{"formula": "AgCuCl2", "sg": "P3m1", "xc": "AFQMC on cohesion (with the RPA's size correction)", "cohesive energy by AFQMC [eV per atom]": 2.91, "share of the cohesive energy that comes from correlation [%]": 41}
{"formula": "TlF", "sg": "Fm-3m", "xc": "AFQMC on cohesion (with the RPA's size correction)", "cohesive energy by AFQMC [eV per atom]": 3.43, "share of the cohesive energy that comes from correlation [%]": 46, "measured": "TlF (Pbcm): cohesive energy = 582 kJ/mol, or 3.02 eV per atom (heats of formation)"}